First-principles data

Task: estimate the r2SCAN+rVV10 result for Ba3GaSe4Cl (Pnma).
Answer: mean net atomic charge of Ba from Bader analysis 1.50 e, mean net atomic charge of Ga from Bader analysis 1.05 e, mean net atomic charge of Se from Bader analysis -1.17 e and mean net atomic charge of Cl from Bader analysis -0.85 e

Q: What does DFT (r2SCAN) give for tetragonal FeRuRh₂Ir₄ (P4/mmm, #123)?
A: The mean net atomic charge of Fe from Bader analysis is 0.79 e, the mean net atomic charge of Ru from Bader analysis is 0.15 e, the mean net atomic charge of Rh from Bader analysis is 0.10 e and the mean net atomic charge of Ir from Bader analysis is -0.28 e.

Task: estimate the DFT (r2SCAN) result for orthorhombic ZrAg₃ (Pmmn, #59).
Answer: mean net atomic charge of Zr from Bader analysis 1.63 e and mean net atomic charge of Ag from Bader analysis -0.54 e

Q: What does r2SCAN+rVV10 give for monoclinic C₁₀H₂₂N₄O₁₀ (C2, #5)?
A: The mean net atomic charge of C from Bader analysis is 0.69 e, the mean net atomic charge of H from Bader analysis is 0.49 e, the mean net atomic charge of O from Bader analysis is -1.28 e and the mean net atomic charge of N from Bader analysis is -1.23 e.

Q: What does DFT (r2SCAN) give for orthorhombic CoGaAl (Pnma, #62)?
A: The mean net atomic charge of Co from Bader analysis is -1.67 e, the mean net atomic charge of Ga from Bader analysis is -0.11 e and the mean net atomic charge of Al from Bader analysis is 1.78 e.

Task: estimate the r2SCAN+U result for triclinic MgV₈(PO₄)₁₂ (P1, #1).
Answer: mean net atomic charge of Mg from Bader analysis 1.77 e, mean net atomic charge of V from Bader analysis 2.39 e, mean net atomic charge of P from Bader analysis 3.91 e and mean net atomic charge of O from Bader analysis -1.41 e

Q: What does DFT (r2SCAN) give for tetragonal Ba₂Ag₃AuZn₄ (P4̄m2, #115)?
A: The mean net atomic charge of Ba from Bader analysis is 1.28 e, the mean net atomic charge of Ag from Bader analysis is -0.60 e, the mean net atomic charge of Au from Bader analysis is -0.92 e and the mean net atomic charge of Zn from Bader analysis is 0.04 e.

Task: estimate the r2SCAN+rVV10 result for orthorhombic BaSn₂Bi (Cmcm, #63).
Answer: mean net atomic charge of Ba from Bader analysis 1.17 e, mean net atomic charge of Sn from Bader analysis -0.29 e and mean net atomic charge of Bi from Bader analysis -0.59 e

Q: What does r2SCAN+rVV10 give for CsYHgSe3 (Cmcm)?
A: The mean net atomic charge of Cs from Bader analysis is 0.81 e, the mean net atomic charge of Y from Bader analysis is 1.98 e, the mean net atomic charge of Hg from Bader analysis is 0.23 e and the mean net atomic charge of Se from Bader analysis is -1.01 e.

Q: What does r2SCAN+U give for cubic Cs₂UI₆ (Fm3̄m, #225)?
A: The mean net atomic charge of Cs from Bader analysis is 0.87 e, the mean net atomic charge of U from Bader analysis is 2.03 e and the mean net atomic charge of I from Bader analysis is -0.63 e.

Task: estimate the r2SCAN+rVV10 result for monoclinic C₇H₈ClNO₃S (Cc, #9).
Answer: mean net atomic charge of C from Bader analysis 0.04 e, mean net atomic charge of H from Bader analysis 0.24 e, mean net atomic charge of O from Bader analysis -1.40 e, mean net atomic charge of N from Bader analysis -1.20 e, mean net atomic charge of S from Bader analysis 3.46 e and mean net atomic charge of Cl from Bader analysis -0.25 e

Q: What does DFT (r2SCAN) give for Sc3PdZn3Ge2 (P-62m)?
A: The mean net atomic charge of Sc from Bader analysis is 1.56 e, the mean net atomic charge of Pd from Bader analysis is -1.36 e, the mean net atomic charge of Zn from Bader analysis is -0.07 e and the mean net atomic charge of Ge from Bader analysis is -1.55 e.

Q: What does DFT (r2SCAN) give for Li2ThGeSe4 (P2/m)?
A: The mean net atomic charge of Li from Bader analysis is 0.91 e, the mean net atomic charge of Th from Bader analysis is 2.21 e, the mean net atomic charge of Ge from Bader analysis is 0.77 e and the mean net atomic charge of Se from Bader analysis is -1.20 e.

Q: What does r2SCAN+U+rVV10 give for tetragonal CsK₂MnCl₅ (I4/mcm, #140)?
A: The mean net atomic charge of Cs from Bader analysis is 0.86 e, the mean net atomic charge of K from Bader analysis is 0.86 e, the mean net atomic charge of Mn from Bader analysis is 1.38 e and the mean net atomic charge of Cl from Bader analysis is -0.79 e.

Q: What does DFT (r2SCAN) give for tetragonal FeNiPtCu (I4̄m2, #119)?
A: The mean net atomic charge of Fe from Bader analysis is 0.74 e, the mean net atomic charge of Ni from Bader analysis is 0.05 e, the mean net atomic charge of Pt from Bader analysis is -0.93 e and the mean net atomic charge of Cu from Bader analysis is 0.13 e.

Q: What does DFT (r2SCAN) give for L12 Mn₃Sb?
A: The mean net atomic charge of Mn from Bader analysis is 0.30 e and the mean net atomic charge of Sb from Bader analysis is -0.91 e.